Calculated properties

Within r2SCAN+rVV10, CsScS2 in P63/mmc is found to have a volume of the conventional unit cell of 203.6 Å³ and a number of atoms in the cell of 8.